Formula  Space group  Theory  Heat of formation [eV per atom]
BaCa2  Fd-3m, cubic  r2SCAN  0.01
C20H16Cl4Cu4N4  P-1  r2SCAN+D3(BJ)  -0.14
MnIn2Zr2S6  C2/m, monoclinic  r2SCAN  -1.27
La2NiPdGe2  P-6m2  r2SCAN  -0.86